Q: What does DFT-HSE06 give for gamma-Si3N4 in Fd-3m?
A: The unit cell volume is 458.6 Å³ and the number of formula units Z is 8.

Task: estimate the DFT-PBEsol result for K2HgSiTe4 in I-42m.
Answer: cell volume V 512.8 Å³ and number of atoms in the cell 16

Q: What does DFT-r2SCAN give for orthorhombic CsBeVS3 in Cmcm?
A: The cell volume V is 531.4 Å³ and the number of formula units Z is 4.

Q: What does r2SCAN+U give for Pt2CrTiO6 in P2/m?
A: The unit cell volume is 240.4 Å³ and the number of atoms in the cell is 20.

Task: estimate the r2SCAN+rVV10 result for orthorhombic CsH2I in Pmmn.
Answer: conventional cell volume (8 atoms) 241.3 Å³

Task: estimate the optB88-vdW result for Cs3Bi3Te2SSe3 in Cm.
Answer: unit cell volume 883.4 Å³ and number of atoms in the cell 24

Task: estimate the DFT-r2SCAN result for hexagonal SrAcAl in P63/mmc.
Answer: unit cell volume 212.8 Å³ and number of formula units Z 2

Q: What does DFT-HSE06 give for monoclinic Ag2CdSiTeS3 in Cm?
A: The cell volume V is 392.3 Å³, the number of formula units Z is 2 and the volume per atom is 24.52 Å³.

Q: What does DFT-r2SCAN give for hexagonal RbFeH3 in P63/mmc?
A: The conventional cell volume (10 atoms) is 144.1 Å³ and the volume per atom is 14.41 Å³.

Q: What does optB88-vdW give for rhombohedral Sr2PCl in R-3m?
A: The volume of the conventional unit cell (hexagonal axes) is 360.8 Å³ and the number of formula units Z is 3.

Task: estimate the DFT-r2SCAN result for SrSb(HTeO6)(OH)F in P21/c.
Answer: volume of the conventional unit cell (Z = 4) 643.2 Å³

Task: estimate the DFT-PBEsol result for monoclinic Sr4Mg2Sb3As in Cm.
Answer: cell volume 638.5 Å³ and number of formula units Z 2

Task: estimate the DFT-HSE06 result for orthorhombic LuWO4 in Cmmm.
Answer: unit cell volume 150.5 Å³, number of atoms in the cell 12 and volume per atom 12.54 Å³

Q: What does DFT-r2SCAN give for tetragonal BiTaO4 in P-4m2?
A: The unit cell volume (Z = 1) is 74.52 Å³.

Task: estimate the r2SCAN+SOC result for Nb2Cu3 in Immm.
Answer: volume of the unit cell (Z = 2) 141.8 Å³

Task: estimate the DFT-r2SCAN result for monoclinic YIr6B5 in C2/m.
Answer: cell volume V 306.7 Å³, number of atoms in the cell 24 and volume per atom 12.78 Å³